{"compound": "SrNa2O2", "space_group": "#164", "method": "PBEsol", "lowest ω_opt(Γ) (< 0 if imaginary) [cm^-1]": 133.7, "average κ_L at 300 K [W/mK]": 4.208, "lattice thermal conductivity perpendicular to the c axis at 300 K [W/mK]": 4.678, "c-axis κ_lat at 300 K [W/mK]": 3.268, "average κ_L at 300 K (isotopically pure) [W/mK]": 4.213}